Formula & Symmetry & Case & Functional & Remark & Magnetization M [μB/atom] \\
\hline
Na2PoTe & #63 & - & r2SCAN+rVV10 & - & 0.00 \\
V4O9F2 & #107 & - & r2SCAN+U & - & 0.00 \\
Cs2MnVF6 & #225 & - & DFT (r2SCAN) & - & 0.20 \\
LaW2Si2C & #123 & - & DFT (r2SCAN) & - & 0.00 \\
La2Ti2Sb2O3 & #139 & - & DFT (r2SCAN) & the magnetic order is undecided & 0.13 \\
KCu6Se6 & #69 & - & DFT (r2SCAN) & - & 0.00 \\
NbOCl2 & #5 & - & DFT (PBE) & - & 0.00 \\
CeThO4 & #141 & - & DFT (r2SCAN) & - & 0.00 \\
CaMo6S8 & R-3 & - & DFT (r2SCAN) & - & 0.00 \\
YPd2Bi & Fm-3m & - & DFT (PBE) & - & 0.00 \\
FeCo2 & #164 & (0001) surface, slab thickness = 6.2 Å & DFT (PBE) & - & 2.00 \\
Y4RhGa12 & #229 & - & DFT (r2SCAN) & - & 0.00 \\
Be2ScF7 & #148 & - & DFT (r2SCAN) & - & 0.00 \\
Mg2Pt & #140 & - & r2SCAN+rVV10 & - & 0.00 \\
LiCuO2 & Imm2 & - & r2SCAN+rVV10 & - & 0.00 \\
BeSe & P63/mmc & - & hybrid DFT (HSE06) & - & 0.00 \\
Rh6Hg2B & #164 & - & DFT (r2SCAN) & - & 0.00 \\
KYSn & Pnma & - & DFT (PBE) & - & 0.00 \\
Sc5SnS4 & R-3m & - & DFT (PBE) & - & 0.00 \\
YFe2Al2 & I4/mmm & - & DFT (r2SCAN) & - & 0.00 \\
beta-FeB & #62 & (001) surface, slab thickness = 8.0 Å & DFT (PBE) & - & 0.92 \\
PbLaAuF8 & #82 & - & DFT (r2SCAN) & - & 0.00 \\
SbPS4 & #5 & - & r2SCAN+D4 & - & 0.00 \\
InS & #140 & - & r2SCAN+rVV10 & - & 0.00 \\